Simulation summary

1. Pd3C (P6322): DFT (r2SCAN) reflectance at 589 nm 50.75 %, extinction coefficient at 589 nm 2.848, extinction coefficient at 193 nm 1.758
2. InSn2TaO6 (Fm-3m): HSE06+BSE reflectance at 589 nm 23.40 %, refractive index at 589 nm 2.874
3. Ir1 N1 (No. 216): DFT (r2SCAN) reflectance at 589 nm 69.08 %
4. TiSe (Pnma), -3.6% biaxial strain in the (001) plane, other dimensions held: DFT (r2SCAN) reflectance at 589 nm 46.99 %, refractive index at 589 nm 2.942, extinction coefficient at 589 nm 2.581, refractive index at 193 nm 2.321, extinction coefficient at 193 nm 2.149